Compound  Symmetry  Method  Result
Zr5Sn3  P63/mcm  r²SCAN  conventional cell volume (Z = 2) 364.6 Å³
InLaO₃  P6₃cm, No. 185  r²SCAN  conventional cell volume (30 atoms) 470.7 Å³
ordered Rb₀.₅K₀.₅TaO₃  R3m, No. 160  r²SCAN  conventional cell volume (hexagonal axes, 30 atoms) 389.4 Å³
AlPd₃Ni₃Ti₅  Imm2, No. 44  r²SCAN  conventional cell volume 341.8 Å³; number of atoms in the cell 24
Zr₂HfO₆  P4₂/nmc, No. 137  r²SCAN  conventional cell volume (18 atoms) 202.1 Å³; volume per atom 11.23 Å³
Al₃NiLu₃Ge₂  P6̄2m, No. 189  GGA-PBEsol  conventional cell volume (9 atoms) 160.1 Å³
Bi3Se4  R-3m  r²SCAN  conventional cell volume (hexagonal axes, 21 atoms) 634.2 Å³
Ag₂Sr₂AsPO₈  Amm2, No. 38  MACE-MPA-0 (machine-learned potential)  conventional cell volume (Z = 2) 427.8 Å³; volume per atom 15.28 Å³
CrKF₅  C2/c, No. 15  r²SCAN+U  conventional cell volume 403.5 Å³; number of formula units Z 4
Mg₃CaO₄  Pm3̄m, No. 221  GGA-PBE  conventional cell volume (Z = 1) 87.46 Å³; volume per atom 10.93 Å³
Cd₃Pt₅Mn₂  P4/mmm, No. 123  r²SCAN  conventional cell volume (10 atoms) 161.0 Å³
HgAsSe₂  R3̄m, No. 166  GGA-PBE  conventional cell volume (hexagonal axes, 12 atoms) 287.0 Å³
Ti5Mo  P-3m1  HSE  conventional cell volume (Z = 1) 99.13 Å³
ScYAs₂  P4/mmm, No. 123  PW91  conventional cell volume 90.95 Å³; number of formula units Z 1
rutile-type SiO₂  -  MACE-MPA-0 (machine-learned potential)  conventional cell volume (Z = 2) 48.73 Å³
In₂AlGa₃N₆  P31m, No. 157  SevenNet-l3i5 (machine-learned potential)  conventional cell volume 154.2 Å³; number of formula units Z 1; volume per atom 12.85 Å³